DFT results

With DFT (r2SCAN), we obtain for AgAlO2 (P63/mmc) a bulk modulus B of 175 GPa. Calculations on Rb₂U₃O₈(TeO₃)₂ (#2) with DFT (r2SCAN) yield an EFG tensor eigenvalue V_zz for Rb of 1.58 ×10²¹ V/m², a rubidium electric field gradient (EFG) asymmetry parameter of 0.64, an abs(C_Q) for Rb of 5.11 MHz, a highest pure quadrupole resonance frequency of rubidium of 2.72 MHz, an EFG tensor eigenvalue V_zz for Te of -49.5 ×10²¹ V/m² and a tellurium electric field gradient (EFG) asymmetry parameter of 0.23. With r2SCAN with HSE06 band edges, we obtain for Sr on the Ba site (Sr_Ba) in Ba₂SrSeO₆ (#225) (in the growth regime where the defect forms most readily) (remark: further charges may be stable) a defect formation energy with E_F halfway between the VBM and CBM of 0.36 eV. With r2SCAN+U, we obtain for CuRu₂O₆ (#136) a distance between the nearest ruthenium and oxygen atoms of 1.89 angstrom and a distance between the nearest copper and oxygen atoms of 1.95 angstrom. With r2SCAN+rVV10, we obtain for ZnC₄N₂H₄I₂ (#11) a 1s orbital population per H atom (occupied states) of 0.6, a normalized first moment of the occupied H 1s projected density of states about the VBM of -6.51 eV, a 5p orbital population per I atom (occupied states) of 5.6 and a normalized first moment of the occupied I 5p projected density of states about the VBM of -0.85 eV. With DFT (r2SCAN), we obtain for Co5PdS8 (F-43m) a L* value of 72, an a* coordinate in CIELAB color space of -1, a b* coordinate in CIELAB colour space of 2 and a CIELAB chroma C* of 3. With DFT-PBEsol, we obtain for Rb2Hg2TeSe (C2/m) a mean high-frequency relative permittivity of 5.093 and a static refractive index n(0) averaged over directions of 2.257. With DFT (r2SCAN), we obtain for Ca₈P₂N₃ (#12) an EFG tensor eigenvalue V_zz for P of -2.71 ×10²¹ V/m² and a phosphorus electric field gradient (EFG) asymmetry parameter of 0.32. With DFT (r2SCAN), we obtain for the (210) surface of Ni₃SnN (#221) (nonmagnetic calculation) a work function φ of 4.53 eV. Calculations on Pd₄As (#114) with DFT (r2SCAN) yield a 4d orbital population per Pd atom (occupied states) of 9.3, a centre of gravity of the occupied Pd 4d states with respect to the Fermi energy of -2.62 eV, a 4s orbital population per As atom (occupied states) of 1.6, a centre of gravity of the occupied As 4s states with respect to the Fermi energy of -12.21 eV, a 4p orbital population per As atom (occupied states) of 3.3 and a centre of gravity of the occupied As 4p states with respect to the Fermi energy of -5.00 eV. With r2SCAN+rVV10, we obtain for NaZnInCl₄ (#11) a 3d orbital population per Zn atom (occupied states) of 10, a normalized first moment of the occupied Zn 3d projected density of states about the VBM of -5.96 eV, a 5s orbital population per In atom (occupied states) of 1.9, a normalized first moment of the occupied In 5s projected density of states about the VBM of -1.76 eV, a 5p orbital population per In atom (occupied states) of 0.7 and a 3p orbital population per Cl atom (occupied states) of 5.6. With MACE-MPA-0 (machine-learned potential), we obtain for Zr₂TiNi (#99) (remark: without LO-TO splitting) a top zone-centre optical mode of 203 cm-1. With r2SCAN with HSE06 band edges, we obtain for Li replacing Zn (Li_Zn) in ZnP₂S₆ (#15) (in the growth regime where the defect forms most readily) (remark: further charges may be stable) a charge-state 0 formation energy (E_F at the VB maximum) of 0.82 eV and a charge-state -1 formation energy (E_F at the VB maximum) of 1.48 eV. Calculations on a neutral Ba vacancy (Vac_Ba) in BaV₆O₁₁ (#63) (Ba-rich) with r2SCAN+U yield a net magnetic moment change Δμ of -2 μ_B. With r2SCAN+D3(BJ), we obtain for SbBN₂ (#11) (remark: doubtful) a formation energy of 0.37 eV per atom. With r2SCAN+U, we obtain for MnVF6 (P-1) a T_Curie of 61 K, a magnetic transition temperature from mean-field theory (MFT) of 89 K, a Curie–Weiss θ of 27 K, a magnon energy bandwidth of 60 meV, a spin-wave exchange stiffness D of 33 meV Å² and an exchange stiffness of 0.74 pJ/m. Calculations on Cu₃NbS₄(100) [P-43m] on top of BaTiO₃(100) [Amm2] with r2SCAN+rVV10 with HSE06 band edges yield a band offset VBM(Cu₃NbS₄) − VBM(BaTiO₃) of 1.09 eV and a band offset CBM(Cu₃NbS₄) − CBM(BaTiO₃) of 0.155 eV. Calculations on K₃NpSb₂Se₆ (#12) with r2SCAN+rVV10 yield a Bader partial charge averaged over K sites of 0.79 e, a Bader partial charge averaged over Np sites of 1.79 e, a Bader partial charge averaged over Sb sites of 1.07 e and a Bader partial charge averaged over Se sites of -1.05 e. Calculations on HfNbMo₄ (#216) with DFT (r2SCAN) yield a L* value of 84, an a* coordinate in CIELAB color space of 0.00, a b* coordinate in CIELAB colour space of 0.00 and a CIELAB chroma C* of 0.00. Calculations on Cu8Ge (I4/mmm) (+1% biaxial strain in the (001) plane) with PET-MAD-S 1.6 (machine-learned potential) yield a volume of 11.9 A^3/atom. Calculations on La₂Li₃AlPb₄ (#115) with PET-OMat-S (machine-learned potential) yield a formation energy of -0.43 eV per atom. Calculations on Sc₃Ru₃GeSi₂ (#189) with DFT (r2SCAN) yield a PDOS(E_F) of scandium 3d orbitals per eV per atom of Sc of 0.25, a PDOS(E_F) of ruthenium 4d orbitals per eV per atom of Ru of 0.44, a PDOS(E_F) of germanium 4s orbitals per eV per atom of Ge of 0.024, a PDOS(E_F) of germanium 4p orbitals per eV per atom of Ge of 0.056 and a PDOS(E_F) of silicon 3p orbitals per eV per atom of Si of 0.18. Calculations on TaRu₂Pd (#123) with DFT (r2SCAN) yield an elastic constant C11 of 435 GPa, an elastic constant C12 of 175 GPa, an elastic constant C13 of 227 GPa, an elastic constant C33 of 389 GPa, an elastic constant C44 of 203 GPa and an elastic constant C66 of 175 GPa. With r2SCAN+rVV10, we obtain for the (001) surface of ZrSe2S (P21/m) (ending in 2 Se over Zr, from the bulk band edges) a surface ionization potential of 5.90 eV. Calculations on YIn (#123) with DFT (r2SCAN) yield a Néel transition temperature of 145 K, a magnetic transition temperature from mean-field theory (MFT) of 203 K, a Curie–Weiss θ of 121 K and a magnon energy bandwidth of 645 meV. Calculations on Ta3VGa4 (Cm) with PBEsol+DMFT yield a maximum dynamically screened moment of a d shell in the paramagnetic state of 0.274 μ_B, a largest equal-time local magnetic moment of any d shell of 1.888 μ_B and a QP mass enhancement of 1.151. Calculations on Y₆Sb₅S (#12) (at the lattice parameters of Y₆As₅S) with DFT-PBEsol yield a calculated band-gap energy of 0.00 eV. Calculations on the (011) surface of UMoC₂ (#62) with DFT (r2SCAN) yield a surface energy γ of 2.43 J m-2. With r2SCAN+rVV10, we obtain for MgCd4Se5 (R3m) a shear modulus of 14.9 GPa, an E-modulus of 40.9 GPa, a Poisson ratio of 0.37, a ρ of 5.17 g/cm^3, an inverse volume compressibility of 53.2 GPa and an A_U of 1.3. With r2SCAN+rVV10 with HSE06 band edges, we obtain for F replacing S (F_S) in BaPdS₂ (#63) (in the growth regime where the defect forms most readily) a charge-state +1 formation energy (E_F at the VB maximum) of 1.01 eV, a charge-state 0 formation energy (E_F at the VB maximum) of 1.79 eV and a charge-state -1 formation energy (E_F at the VB maximum) of 2.60 eV. Calculations on TbTe(100) [Fm-3m] deposited on Y₃Al₅O₁₂(100) [Ia-3d] with r2SCAN+rVV10 with HSE06 band edges (remark: this method failed a lab check: a barrier's change between two metals on one substrate; 4f levels left out) yield an E_c − E_F at the interface of 1.39 eV and an E_F − E_v at the interface of 4.86 eV. With DFT (r2SCAN), we obtain for MgInGaF₆ (#149) (at T = 300 K) a κ_lat of 1.0 W/(m·K), a lattice thermal conductivity κ_pure of isotopically pure material of 1.0 W/(m·K), a phonon thermal conductivity for a grain size of 100 nm of 1.0 W/(m·K), a phonon thermal diffusivity D_ph of 0.47 mm²/s, an isochoric heat capacity Cv of 2.23 MJ/(m³ K) and an anharmonic linewidth/frequency (heat-capacity-weighted, %) of 6.1.